Simulation summary

| Formula | Space group | Method | Result | observed |
|---|---|---|---|---|
| ordered NpBr1.5Cl1.5 | P-6 | r²SCAN+rVV10 shifted to the HSE06 gap | refractive index at 589 nm (across c) 2.01; refractive index at 589 nm (along c) 2.06 | - |
| SrCaPb2Br8 | P2/m | r²SCAN shifted to the HSE06 gap + spin-orbit coupling | refractive index at 589 nm (at 37° from c) 2.05; refractive index at 589 nm (at 37° from a) 2.09; refractive index at 589 nm (along b) 2.12 | - |
| LiCaVO4 | Cmcm | r²SCAN shifted to the HSE06 gap | refractive index at 589 nm (along a) 1.88; refractive index at 589 nm (along b) 1.94; refractive index at 589 nm (along c) 1.96 | - |
| C24H12F8I2N6O2 | P-1 | r²SCAN+rVV10 shifted to the HSE06 gap | refractive index at 589 nm (at 23° from b) 1.74; refractive index at 589 nm (at 37° from a) 1.97; refractive index at 589 nm (at 55° from a) 2.28 | - |
| RbHoSnI6 | P312 | r²SCAN+rVV10 shifted to the HSE06 gap | refractive index at 589 nm (across c) 2.26; refractive index at 589 nm (along c) 2.16 | - |
| Na2CoGeO4 | Pc | r²SCAN+U shifted to the HSE06 gap | refractive index at 589 nm (at 62° from c) 1.71; refractive index at 589 nm (at 25° from a) 1.72; refractive index at 589 nm (along b) 1.72 | - |
| CsLaTeBr2 | Cmcm | r²SCAN shifted to the HSE06 gap + spin-orbit coupling | refractive index at 589 nm (along a) 2.23; refractive index at 589 nm (along b) 2.03; refractive index at 589 nm (along c) 2.26 | - |
| tetragonal HfO2 | - | r²SCAN shifted to the HSE06 gap | refractive index at 589 nm (across c) 2.17; refractive index at 589 nm (along c) 2.07 | HfO2 (phase not stated): refractive index = 1.95 (infrared) |